Task: estimate the r2SCAN result for monoclinic Ge₂C₃ (space group C2/m).
Answer: conventional cell volume (20 atoms) 217.0 Å³ and volume per atom 10.85 Å³

Q: What does HISS+SOC give for orthorhombic Sc₃Se (space group Cmcm)?
A: The conventional cell volume (Z = 4) is 341.9 Å³.